Computed values

1. barium copper gallium phosphide (BaCuGaP<sub>2</sub>) (space group P2<sub>1</sub>/c): DFT (r2SCAN) cell volume 818.8 Å³, number of atoms in the cell 40
2. AgBi<sub>2</sub> intermetallic (space group P-3m1): DFT (PBEsol) conventional cell volume (Z = 1) 82.22 Å³
3. cesium zinc tin antimonide (Cs<sub>2</sub>Zn<sub>3</sub>SnSb<sub>4</sub>) (space group P-6m2): DFT (r2SCAN) unit cell volume (Z = 2) 819.8 Å³, volume per atom 40.99 Å³
4. KMg<sub>2</sub>PS (space group P3m1): DFT (r2SCAN) unit cell volume (5 atoms) 122.0 Å³
5. Mg<sub>2</sub>GeO<sub>4</sub> (space group I-42m): DFT (PBEsol) unit cell volume (14 atoms) 187.7 Å³
6. stumpflite (PtSb): DFT (PBEsol) unit cell volume 82.40 Å³, number of formula units Z 2, volume per atom 20.60 Å³
7. FeCo3Ni4 (space group R3m): DFT (r2SCAN) unit-cell volume (hexagonal axes) 258.6 Å³, number of atoms in the cell 24
8. kesterite-type Cu<sub>2</sub>NiSnS<sub>4</sub>: DFT (PBE) volume of the conventional unit cell 310.9 Å³, number of formula units Z 2, volume per atom 19.43 Å³
9. Sr<sub>2</sub>MnZnO<sub>2</sub>Te<sub>2</sub> (space group Cm): r2SCANh cell volume V 381.3 Å³, number of formula units Z 2
10. Na2Zn2Si2O7 (space group Ama2): DFT (r2SCAN) cell volume (Z = 4) 638.6 Å³
11. BeSiN<sub>2</sub> (space group Pm): hybrid DFT (HSE06) volume of the unit cell 98.88 Å³, number of atoms in the cell 12
12. KAsTe2 (space group R-3m): r2SCAN+rVV10 cell volume V (hexagonal axes) 380.6 Å³, number of atoms in the cell 12
13. PrNi<sub>5</sub> intermetallic (space group P6/mmm): DFT (r2SCAN) volume of the unit cell (6 atoms) 82.92 Å³
14. tin molybdenum sulfide (SnMoS<sub>4</sub>) (space group Pmmn): PBE+D3(BJ) cell volume V 239.4 Å³, number of atoms in the cell 12
15. Cd2Hg2SeTe2S (space group Cm): DFT (r2SCAN) cell volume (32 atoms) 1001 Å³, volume per atom 31.30 Å³
16. Mo3WO12 (space group Cm): r2SCAN+SOC unit cell volume 450.8 Å³, number of atoms in the cell 32
17. indium gallium aluminum phosphide (In<sub>3</sub>Ga<sub>2</sub>Al<sub>3</sub>P<sub>8</sub>) (space group Cm): DFT (PBEsol) conventional cell volume 706.4 Å³, number of atoms in the cell 32
18. Ti<sub>6</sub>SnBi<sub>2</sub> intermetallic (space group P-62m): DFT (r2SCAN) conventional cell volume 178.4 Å³, number of atoms in the cell 9
19. ZrZn<sub>5</sub> intermetallic (space group P2/m): hybrid DFT (HSE06) unit cell volume (6 atoms) 97.08 Å³, volume per atom 16.18 Å³
20. tantalum antimonide (Ta<sub>8</sub>Sb) (space group I4/mmm): DFT (r2SCAN) volume of the conventional unit cell (Z = 2) 331.2 Å³
21. AuAg3 (space group Cmmm): PET-MAD-S 1.6 (machine-learned potential) unit-cell volume (Z = 2) 140.2 Å³
22. GaIn<sub>4</sub>P<sub>2</sub>As<sub>3</sub> (space group Imm2): DFT (r2SCAN) unit cell volume (20 atoms) 523.6 Å³
23. rubidium lithium indium chloride (Rb<sub>2</sub>LiInCl<sub>6</sub>) (space group Fm-3m): DFT (PBEsol) unit cell volume (Z = 4) 1027 Å³
24. In<sub>2</sub>NAs (space group R3m): PET-OMAD-S (machine-learned potential) unit-cell volume (hexagonal axes) 256.0 Å³, number of atoms in the cell 12
25. K3Y(BO3)2 (space group Pnnm): DFT (r2SCAN) unit-cell volume (Z = 2) 352.3 Å³, volume per atom 14.68 Å³
26. Cd2Si2As3I3 (space group Cm): rev-vdW-DF2 volume of the unit cell 537.0 Å³, number of formula units Z 2
27. silver cobalt sulfide (AgCoS<sub>2</sub>) (space group R-3m): DFT (r2SCAN) unit cell volume (hexagonal axes) 205.9 Å³, number of atoms in the cell 12
28. WPt2Co (space group Cmcm): DFT (PBEsol) volume of the conventional unit cell 221.6 Å³, number of formula units Z 4
29. CsKGeCl6 (space group F-43m): r2SCANh volume of the unit cell (36 atoms) 1021 Å³
30. Na<sub>2</sub>Mg<sub>2</sub>Al(PO<sub>4</sub>)<sub>3</sub> (space group Ibca): DFT (r2SCAN) unit cell volume 1576 Å³, number of atoms in the cell 160
31. AuAsTe (space group C2/c): DFT (r2SCAN) unit cell volume 629.0 Å³, number of formula units Z 8
32. calcium manganese antimonide (CaMn<sub>2</sub>Sb<sub>2</sub>) (space group P-3m1): DFT (r2SCAN) (remark: not the ground state; doubtful: it relaxed to a cell whose proportions differ from the given one's by over 8%) unit cell volume (5 atoms) 136.2 Å³